Computed values

## Cd₂GeSiN₄ (I-4), at the lattice parameters of Zn₂GeSiN₄
DFT-HSE06 results
theoretical smallest direct gap: 3.687 eV

## CrP₂O₇ (P2₁)
r²SCAN+U results
elastic constant (C46): -21.9 GPa

## strontium magnesium antimonide (SrMg₅Sb₄) (P-3m1)
r²SCAN+rVV10 shifted to the HSE06 gap results
refractive index at 589 nm (across c): 3.81
refractive index at 589 nm (along c): 4.19

## CoPtSn₈ intermetallic (C222)
MACE-MPA-0 (machine-learned potential) results
bulk modulus: 63 GPa

## iron nickel rhodium nitride (FeNi₂RhN) (P4/mmm)
DFT-r2SCAN results
reflectance (450 nm): 47 %
reflectance (550 nm): 51 %
reflectance (633 nm): 54 %
reflectance (650 nm): 54 %

## Pnnm OsP2(101) on Pm-3m CsCl(110), fit 3
r²SCAN+rVV10 results
work of separation: 0.438 J/m²
shortest distance across: 2.58 Å
interface dipole: 1.77 eV

## Pb8S3O2SeTe2 (Pmm2)
DFT-PBEsol results
reflectance at 589 nm: 48.55 %
refractive index at 589 nm: 4.581
refractive index at 193 nm: 0.946
extinction coefficient at 193 nm: 1.828

## scandium iron aluminum silicide (Sc₂FeAl₄Si₂) (I4/mmm)
DFT-r2SCAN results
mean energy of a set of vacancies: 1.80 eV

## CsVTe2 (C2/c)
DFT-PBEsol results
net magnetic moment: 0.1 μB per atom

## strontium cobalt fluoride (SrCoF₅) (C2/c)
r²SCAN+U and HSE06 results
electronic permittivity: 2.21
ionic permittivity: 4.62
refractive index: 1.49
birefringence: 0.053
reflectance below the gap: 0.038
electronic polarisability: 7.60 Å³ per formula unit

## C₁₄H₁₈N₂S₆ (P-1)
r²SCAN+rVV10 shifted to the HSE06 gap results
refractive index at long wavelengths: 2.25
electronic permittivity: 5.05
birefringence at long wavelengths: 0.944
birefringence at 589 nm: 3.606
onset of direct absorption at 1 per μm: 1.79 eV

## cubic GaP(110) grown on cubic RuTe₂(110)
r²SCAN+rVV10 results
work of separation: 1.14 J/m²
shortest distance across: 2.46 Å
interface dipole: 0.517 eV

## NbMn₃Pt₁₂ intermetallic (P4/mmm)
DFT-r2SCAN results
volume: 15 Å³ per atom

## Sc₄Zn₂In₅ intermetallic (P2/m)
DFT-r2SCAN results
volume: 21 Å³ per atom

## yttrium manganese tungsten oxide (YMnW₂O₈) (P1)
r²SCAN+U results
sizes of spin moments (with spin-orbit coupling, Mn): 4.08 μB

## Ba₂Zr₆BCl₁₇ (I4/m)
r²SCAN+rVV10 results
remark: without LO-TO splitting
highest zone-center phonon frequency: 663 cm⁻¹

## Mo0.5W0.5Te2 on ZrSeS
r²SCAN+rVV10 results
remark: unreliable, as it has next to no gap
binding energy: 15.53 meV/Å²
spacing: 3.579 Å
interface dipole: -0.187 eV

## Ca₂SF₂ (P-3m1)
vdW-DF2 results
remark: without LO-TO splitting
highest zone-center phonon frequency: 318 cm⁻¹

## rubidium lanthanum neptunium selenide (Rb₄LaNp₃Se₈) (R-3m)
r²SCAN+rVV10 results
volume: 32 Å³ per atom

## lithium cerium antimonide (Li₃CeSb₂) (P-3m1), at a temperature of 600 K
DFT-r2SCAN results
lattice thermal conductivity (a): 2.2 W/(m K)
lattice thermal conductivity (b): 2.2 W/(m K)
lattice thermal conductivity (c): 1.9 W/(m K)

## magnesium yttrium scandium nitride (MgY₂ScN) (P4/mmm)
DFT-PBEsol results
remark: without LO-TO splitting
highest zone-center phonon frequency: 419 cm⁻¹

## TaNiRh2 (P4/mmm)
DFT-r2SCAN results
interband ε2 (3 eV): 31
interband ε2 (5 eV): 9.7

## SrPd4Ag2 (I4/mmm)
DFT-r2SCAN results
resistivity times mean free path along worst axis: 23.0 ×10⁻¹⁶ Ω m²

## copper iron rhodium oxide (Cu₃FeRh₄O₉) (P1)
r²SCAN+U results
density: 6.68 g/cm³
energy above competing phases: 135 meV/atom